Calculated properties

Formula	Symmetry	Functional	r2SCAN resistivity of a square wire of width 8 nm at room temperature [μΩ·cm]
tetragonal BaRh2Ga2	No. 139	r2SCAN	59.8
tetragonal LuFeCoSi2	No. 119	r2SCAN	17.3